{"formula": "MnAuZn6", "sg": "P4/mmm", "case": "Ag substituting for Zn (next to 4 Mn and 8 Zn), 8.33% Ag", "xc": "PBEsol+DMFT", "maximum PM-phase persistent d-shell moment [μ_B]": 2.869, "largest instantaneous d-shell magnetic moment [μ_B]": 3.101}
{"formula": "Ge2PV6", "sg": "P-62m, #189", "xc": "PBEsol+DMFT", "maximum PM-phase persistent d-shell moment [μ_B]": 0.316, "largest instantaneous d-shell magnetic moment [μ_B]": 1.892, "mass enhancement factor": 1.319}
{"formula": "Co-Pt-Pd compound Co3PtPd2", "sg": "C2/m, #12", "xc": "PBEsol+DMFT", "maximum PM-phase persistent d-shell moment [μ_B]": 1.753, "largest instantaneous d-shell magnetic moment [μ_B]": 1.946}
{"formula": "NaCrSe2", "sg": "R3m", "xc": "PBEsol+DMFT", "maximum PM-phase persistent d-shell moment [μ_B]": 3.268, "largest instantaneous d-shell magnetic moment [μ_B]": 3.462}
{"formula": "C4Cr2HfSi", "sg": "P3m1, #156", "xc": "PBEsol+DMFT", "maximum PM-phase persistent d-shell moment [μ_B]": 0.295, "largest instantaneous d-shell magnetic moment [μ_B]": 1.907, "mass enhancement factor": 1.256}
{"formula": "Co-Ni-Al compound Co3Ni5Al4", "sg": "P3m1, #156", "xc": "PBEsol+DMFT", "maximum PM-phase persistent d-shell moment [μ_B]": 1.605, "largest instantaneous d-shell magnetic moment [μ_B]": 1.858, "mass enhancement factor": 3.275}
{"formula": "Mn-Fe-Cd compound MnFe5Cd4", "sg": "P4/mmm, #123", "case": "at the lattice parameters of MnFe5Ga4", "xc": "PBEsol+DMFT", "maximum PM-phase persistent d-shell moment [μ_B]": 1.488, "largest instantaneous d-shell magnetic moment [μ_B]": 2.323}
{"formula": "Ba-Au-Ni-Ga compound BaAuNiGa", "sg": "R3m, #160", "xc": "PBEsol+DMFT", "maximum PM-phase persistent d-shell moment [μ_B]": 0.118, "largest instantaneous d-shell magnetic moment [μ_B]": 0.960, "mass enhancement factor": 1.221}
{"formula": "Fe-Pt compound Fe3Pt", "sg": "Pm-3n, #223", "case": "Al substituting for Fe, 1 in every 24 substituted", "xc": "PBEsol+DMFT", "maximum PM-phase persistent d-shell moment [μ_B]": 2.478, "largest instantaneous d-shell magnetic moment [μ_B]": 2.739}
{"formula": "CaCo2Si2", "sg": "I4/mmm", "case": "(100) surface, 5.8 Å film", "xc": "PBEsol+DMFT", "maximum PM-phase persistent d-shell moment [μ_B]": 0.347, "largest instantaneous d-shell magnetic moment [μ_B]": 1.370, "mass enhancement factor": 1.470}
{"formula": "Cr-Ru-Co-Al compound CrRuCo4Al2", "sg": "R-3m, #166", "xc": "PBEsol+DMFT", "maximum PM-phase persistent d-shell moment [μ_B]": 2.673, "largest instantaneous d-shell magnetic moment [μ_B]": 3.145}
{"formula": "CCr5Ge3", "sg": "P63/mcm, #193", "xc": "PBEsol+DMFT", "maximum PM-phase persistent d-shell moment [μ_B]": 0.596, "largest instantaneous d-shell magnetic moment [μ_B]": 2.021, "mass enhancement factor": 1.583}
{"formula": "TiAlBr6", "sg": "R-3", "xc": "PBEsol+DMFT", "maximum PM-phase persistent d-shell moment [μ_B]": 1.004, "largest instantaneous d-shell magnetic moment [μ_B]": 1.452}
{"formula": "chromium cobalt arsenide CrCo5As", "sg": "P4/mmm, #123", "xc": "PBEsol+DMFT", "maximum PM-phase persistent d-shell moment [μ_B]": 0.387, "largest instantaneous d-shell magnetic moment [μ_B]": 2.031}
{"formula": "Mn-Ni-Ga compound MnNi2Ga", "sg": "P4/mmm, #123", "case": "at the lattice parameters of MnIr2Ga", "xc": "PBEsol+DMFT", "maximum PM-phase persistent d-shell moment [μ_B]": 3.802, "largest instantaneous d-shell magnetic moment [μ_B]": 3.908}
{"formula": "ScTi2Cr3", "sg": "P4/mmm", "case": "+2.4% biaxial strain in the (001) plane", "xc": "PBEsol+DMFT", "maximum PM-phase persistent d-shell moment [μ_B]": 2.799, "largest instantaneous d-shell magnetic moment [μ_B]": 3.218}
{"formula": "tungsten vanadium carbide W3V2C5", "sg": "P-6m2, #187", "xc": "PBEsol+DMFT", "maximum PM-phase persistent d-shell moment [μ_B]": 0.227, "largest instantaneous d-shell magnetic moment [μ_B]": 1.749, "mass enhancement factor": 1.177}
{"formula": "molybdenum ruthenium germanide MoRuGe", "sg": "P-6m2, #187", "case": "(11-20) face, slab thickness = 10.5 Å", "xc": "PBEsol+DMFT", "maximum PM-phase persistent d-shell moment [μ_B]": 0.207, "largest instantaneous d-shell magnetic moment [μ_B]": 1.831, "mass enhancement factor": 1.154}
{"formula": "Co2Pt3NiAu2", "sg": "P-1", "xc": "PBEsol+DMFT", "maximum PM-phase persistent d-shell moment [μ_B]": 1.675, "largest instantaneous d-shell magnetic moment [μ_B]": 1.901}
{"formula": "Fe2Si", "sg": "P-3m1", "xc": "PBEsol+DMFT", "maximum PM-phase persistent d-shell moment [μ_B]": 2.296, "largest instantaneous d-shell magnetic moment [μ_B]": 2.570}
{"formula": "calcium nickel germanide CaNiGe", "sg": "P4/nmm, #129", "xc": "PBEsol+DMFT", "maximum PM-phase persistent d-shell moment [μ_B]": 0.075, "largest instantaneous d-shell magnetic moment [μ_B]": 0.971, "mass enhancement factor": 1.198}
{"formula": "cesium lithium manganese telluride CsLiMnTe2", "sg": "I-4m2, #119", "case": "biaxially strained by -0.8% in the (001) plane", "xc": "PBEsol+DMFT", "remark": "not the ground state", "maximum PM-phase persistent d-shell moment [μ_B]": 4.810, "largest instantaneous d-shell magnetic moment [μ_B]": 4.830}
{"formula": "nickel tin bismuth antimonide NiSnBiSb", "sg": "Pm, #6", "xc": "PBEsol+DMFT", "maximum PM-phase persistent d-shell moment [μ_B]": 0.089, "largest instantaneous d-shell magnetic moment [μ_B]": 0.971, "mass enhancement factor": 1.217}
{"formula": "Mn-Ga compound MnGa3", "sg": "P42/mnm, #136", "case": "neutral Ga monovacancy (2-fold site), supercell size: 32 atoms", "xc": "PBEsol+DMFT", "maximum PM-phase persistent d-shell moment [μ_B]": 0.755, "largest instantaneous d-shell magnetic moment [μ_B]": 2.045}
{"formula": "HfZr2VS8", "sg": "C222", "xc": "PBEsol+DMFT", "maximum PM-phase persistent d-shell moment [μ_B]": 1.057, "largest instantaneous d-shell magnetic moment [μ_B]": 1.940, "mass enhancement factor": 1.819}
{"formula": "Fe2Pt", "sg": "C2/m", "case": "at 3 GPa", "xc": "PBEsol+DMFT", "maximum PM-phase persistent d-shell moment [μ_B]": 2.445, "largest instantaneous d-shell magnetic moment [μ_B]": 2.721}
{"formula": "cubic chromium(III) nitride", "case": "Hf substituting for Cr, x_Hf = 25%", "xc": "PBEsol+DMFT", "remark": "not the ground state", "maximum PM-phase persistent d-shell moment [μ_B]": 2.798, "largest instantaneous d-shell magnetic moment [μ_B]": 3.057}
{"formula": "3R-niobium(IV) sulfide", "xc": "PBEsol+DMFT", "maximum PM-phase persistent d-shell moment [μ_B]": 0.255, "largest instantaneous d-shell magnetic moment [μ_B]": 1.690, "mass enhancement factor": 1.180}
{"formula": "NiAg2CuO4", "sg": "P2/m", "xc": "PBEsol+DMFT", "maximum PM-phase persistent d-shell moment [μ_B]": 1.765, "largest instantaneous d-shell magnetic moment [μ_B]": 1.828}
{"formula": "Rb2CuBr3Cl", "sg": "Amm2", "case": "on the lattice of Rb2AgBr3Cl", "xc": "PBEsol+DMFT", "maximum PM-phase persistent d-shell moment [μ_B]": 0.066, "largest instantaneous d-shell magnetic moment [μ_B]": 0.365, "mass enhancement factor": 1.024}
{"formula": "Ta-Ti-Al compound Ta4TiAl3", "sg": "Fmmm, #69", "xc": "PBEsol+DMFT", "maximum PM-phase persistent d-shell moment [μ_B]": 0.302, "largest instantaneous d-shell magnetic moment [μ_B]": 1.614, "mass enhancement factor": 1.106}
{"formula": "Ir4Ni", "sg": "C2/m", "case": "at 8 GPa", "xc": "PBEsol+DMFT", "maximum PM-phase persistent d-shell moment [μ_B]": 0.162, "largest instantaneous d-shell magnetic moment [μ_B]": 1.055, "mass enhancement factor": 1.174}